* MgNi2O4 (I41/a): r2SCAN+U average volume per atom 10 Å³/atom
* InSbO₄ (indium antimonate) (P2₁/c, no. 14), T = 300 K: DFT (r2SCAN) 50% thermal conductivity accumulation frequency 81 1/cm, 90% thermal conductivity accumulation frequency 195 1/cm
* Sr₂MgAg₃Al₄ (P4̄m2, no. 115): DFT (r2SCAN) distance between the nearest silver and aluminum atoms 2.63 Å, distance between the nearest magnesium and aluminum atoms 2.77 Å, distance between the nearest strontium and aluminum atoms 3.40 Å
* La₆Au₂N (P2₁/c, no. 14): DFT (r2SCAN) modulus of rigidity (G) 13 GPa, tensile modulus 35 GPa
* IrPdSn₂ (Pmc2₁, no. 26): DFT (r2SCAN) E_form -0.4 eV per atom
* InTe (indium(II) telluride) (R3̄m, no. 166): r2SCAN+rVV10 In RMS displacement per axis at 298 K 0.147 Å, Te RMS displacement per axis at 298 K 0.141 Å
* MgBeZn₂S₄ (R3m, no. 160): DFT (PBEsol) average electron effective mass 0.22 m₀
* GeV4Se8 (I-4m2): DFT (r2SCAN) Ge atomic magnetic moment μ(Ge) 0.03 Bohr magnetons, V atomic magnetic moment μ(V) 1.78 Bohr magnetons
* Sr₂Ca₃As₄ (P2₁/c, no. 14): r2SCAN+rVV10 maximum phonon frequency 252 1/cm, highest zone-centre LO frequency 252 1/cm, mean phonon frequency 140 1/cm, equivalent Debye temperature for the first phonon frequency moment 269 K, largest gap in the phonon spectrum 0 1/cm, E_ZPE 26.1 meV per atom
* Sn2SeS3 (Pm): r2SCAN+rVV10 and r2SCAN strongest infrared line wavenumber 201 1/cm, intensity of the strongest IR band 721 km/mol, total intensity of the IR-active modes 2236 km/mol, max. polar LO freq. 343 1/cm
* 2H-MoS2 (P63/mmc), O on S's site next to Ta on Mo's site: DFT (r2SCAN) binding energy Eb for (O_S–Ta_Mo)′ from O_S× + Ta_Mo′ (positive = bound) 0.27 eV
* La2CuAlS5 (Cmc21): DFT (r2SCAN) magnitude of e²qQ/h at the Al site 2.25 MHz, maximum aluminum nuclear quadrupole resonance (NQR) frequency 0.608 MHz
* ordered Rb₁.₅Li₀.₅MnBr₄ (P3̄m1, no. 164): r2SCAN+U+rVV10 shifted to the HSE06 gap E_onset (direct absorption, α = 1/μm) 4.93 eV, computed optical absorption onset relative to Eg 0.19 eV, E_onset (direct absorption, α = 10/μm) 5.44 eV, α at 589 nm (direct transitions only) 0.00 per μm, limiting efficiency of a 0.5-micrometre-thick solar cell based on the direct absorption spectrum 0.0 %
* MnBeZn2O4 (I-42m): hybrid DFT (HSE06) computed band gap 2.2 eV
* CsNaSnF₆ (P312, no. 149): DFT (r2SCAN) average electron effective mass 0.73 m₀
* SmSI(0001) [R3̄m] on NiF₂(100) [P4₂/mnm]: r2SCAN+rVV10 work of separation (WoS) 0.170 J/m2, minimum distance across the interface d_min 3.15 Å, interface dipole Δ -0.218 eV